Formula; Symmetry; Theory; Remark; Result
HfZrMoPd; P4mm, #99; r²SCAN; metallic, and in good metals electrons carry most of the heat; "Wiedemann–Franz electronic thermal conductivity at room temperature 36 W/(m K); K/μ 2.96; longitudinal sound velocity v_L 4.61 km s⁻¹; shear-wave speed c_s 2.22 km s⁻¹; Debye sound velocity v_D 2.50 km s⁻¹; Debye characteristic temperature 283 K; κ_L,min 0.73 W/(m K)"
ScZrRu2; P4/mmm; r²SCAN; metallic, and in good metals electrons carry most of the heat; "Wiedemann–Franz electronic thermal conductivity at room temperature 200 W/(m K); K/μ 2.09; longitudinal sound velocity v_L 5.83 km s⁻¹; shear-wave speed c_s 3.15 km s⁻¹; Debye sound velocity v_D 3.51 km s⁻¹; Debye characteristic temperature 408 K; κ_L,min 1.0 W/(m K)"
ErNi4P2; P4_2/mnm, #136; r²SCAN; metallic, and in good metals electrons carry most of the heat; "PBEsol Wiedemann-Franz electronic thermal conductivity κ_el at room temperature 18 W/(m K); K/μ 2.20; longitudinal sound velocity v_L 5.85 km s⁻¹; shear-wave speed c_s 3.11 km s⁻¹; Debye sound velocity v_D 3.48 km s⁻¹; Debye characteristic temperature 446 K; κ_L,min 1.2 W/(m K)"
Hf2S; P6_3/mmc, #194; r²SCAN; metallic, and in good metals electrons carry most of the heat; "Wiedemann–Franz electronic thermal conductivity at room temperature 17 W/(m K); K/μ 1.72; longitudinal sound velocity v_L 4.72 km s⁻¹; shear-wave speed c_s 2.70 km s⁻¹; Debye sound velocity v_D 3.00 km s⁻¹; Debye characteristic temperature 332 K; κ_L,min 0.78 W/(m K)"